Compound & Symmetry & Case & Method & Result \\
\hline
GeInTe & R-3m, #166 & - & r²SCAN+rVV10 & real dielectric function ε1(633 nm) 16; imaginary dielectric function ε2(633 nm) 3.9 \\
AsCdNa & F-43m, #216 & - & SOGGA & polycrystalline shear modulus in the Voigt-Reuss-Hill approximation 26.12 GPa; polycrystalline Young's modulus (Hill) 65.92 GPa; elastic stiffness constant C11 82.83 GPa; elastic stiffness constant C12 27.73 GPa; elastic stiffness constant C44 25.21 GPa; isotropic Poisson ratio (VRH) 0.262 \\
Mo3S2Se2Te2 & P3m1, #156 & - & HSE06 + SOC & undoped electrical conductivity over relaxation time at 300 K 18 ×10¹⁸ per Ω m s; undoped electrical conductivity over relaxation time at 600 K 19 ×10¹⁸ per Ω m s; undoped electrical conductivity over relaxation time at 900 K 20 ×10¹⁸ per Ω m s \\
As3NbO3 & P-1, #2 & spin-paired calculation & r²SCAN+rVV10 & formation energy per atom -1.5 eV per atom \\
Na2SSe2Zr & C2/m, #12 & - & r²SCAN & 4d-projected electron count per Zr site in the occupied bands 2.5; 4p-projected electron count per Se site in the occupied bands 4.9; centre of gravity of the occupied Se 4p states with respect to the top of the valence band -1.70 eV; 3p-projected electron count per S site in the occupied bands 4.9; centre of gravity of the occupied S 3p states with respect to the top of the valence band -2.24 eV \\
Mo5Ti3 & Cmmm, #65 & - & GGA-PBEsol & formation energy per atom -0.1 eV per atom \\
FePt8 & I4/mmm, #139 & - & vdW-DF-C09 & density of electronic states g(E) within roughly 0.2 eV on either side of the Fermi level 0.992 states/eV per atom; degree of spin polarisation around EF -4.40 %; maximum local spin moment 3.232 μB \\
BaLa2O5V & Immm, #71 & - & r²SCAN+U & calculated smallest valence-to-conduction band separation at the same k-point 0.38 eV \\